formula & space group & theory & remark & Pugh ratio (K/G) & longitudinal acoustic velocity [km/s] & transverse wave speed c_T [km/s] & mean sound speed [km/s] & Debye temperature θ_D [K] & amorphous limit of the lattice thermal conductivity [W/m·K] \\
\hline
LaCaSr2Te4 & P2/m, No. 10 & r2SCAN+rVV10 & metallic, and in good metals electrons carry most of the heat & 1.70 & 3.87 & 2.22 & 2.47 & 225 & 0.43 \\
IrZn2Ga & P63/mmc & r2SCAN & metallic, and in good metals electrons carry most of the heat & 3.21 & 4.38 & 2.06 & 2.32 & 277 & 0.77 \\